Formula & Symmetry & Functional & Remark & Result \\
\hline
Ni$_{0.42}$W$_{0.35}$B$_{0.15}$P$_{0.08}$ glass & - & r²SCAN & a learned potential made the glass & states at Fermi level 0.61 per eV per atom; bare Sommerfeld coefficient 1.7 ×10⁻⁴ k_B/K per atom \\
W$_{0.68}$Al$_{0.14}$B$_{0.12}$Zr$_{0.06}$ glass & - & r²SCAN & a learned potential made the glass & states at Fermi level 0.53 per eV per atom; bare Sommerfeld coefficient 1.4 ×10⁻⁴ k_B/K per atom \\
amorphous Mg70Zn27Au3 & - & r²SCAN & a learned potential made the glass & states at Fermi level 0.35 per eV per atom; bare Sommerfeld coefficient 1.00 ×10⁻⁴ k_B/K per atom \\
BaSrCu$_3$CmO$_7$ & Pmm2 & r2SCAN+U & - & states at Fermi level 0.20 per eV per atom; unenhanced Sommerfeld coefficient 0.58 ×10⁻⁴ k_B/K per atom; density 7.49 g/cm³; net moment 0.00 μB per formula unit; formation energy with spin-orbit coupling -2.037 eV/atom \\
Ce$_4$CmO$_9$ & Imm2 & r2SCAN+U & - & states at Fermi level 0.59 per eV per atom; unenhanced Sommerfeld coefficient 1.67 ×10⁻⁴ k_B/K per atom; density 7.63 g/cm³; net moment 8 μB per formula unit; states at Fermi level with spin-orbit coupling 0.63 per eV per atom \\
AmMoO$_4$ & C2/c & r2SCAN+U & - & states at Fermi level 0.04 per eV per atom; unenhanced Sommerfeld coefficient 0.60 mJ/(mol K²); density 8.61 g/cm³; formation energy with spin-orbit coupling -2.661 eV/atom \\
AgCo$_4$Cu$_3$O$_{12}$ & Im-3 & r2SCAN+U & - & states at Fermi level 0.53 per eV per atom; unenhanced Sommerfeld coefficient 25.2 mJ/(mol K²); density 6.76 g/cm³ \\
B2 MgTm & - & r²SCAN & - & states at Fermi level 1.10 per eV per atom; unenhanced Sommerfeld coefficient 5.16 mJ/(mol K²); density 6.10 g/cm³ \\
Cl$_3$FPu$_2$ & C2/m & r2SCAN+U & - & states at Fermi level 0.73 per eV per atom; unenhanced Sommerfeld coefficient 10.26 mJ/(mol K²); density 6.57 g/cm³; states at Fermi level with spin-orbit coupling 0.84 per eV per atom \\
Cu$_{0.74}$Y$_{0.26}$ glass & - & r²SCAN & a learned potential made the glass & states at Fermi level 0.50 per eV per atom; bare Sommerfeld coefficient 1.4 ×10⁻⁴ k_B/K per atom \\
Ti$_{0.43}$Zr$_{0.3}$Si$_{0.27}$ glass & - & r²SCAN & a learned potential made the glass & states at Fermi level 0.92 per eV per atom; bare Sommerfeld coefficient 2.6 ×10⁻⁴ k_B/K per atom \\
Zr$_{0.54}$Cu$_{0.28}$Al$_{0.18}$ glass & - & r²SCAN & a learned potential made the glass & states at Fermi level 0.82 per eV per atom; bare Sommerfeld coefficient 2.3 ×10⁻⁴ k_B/K per atom \\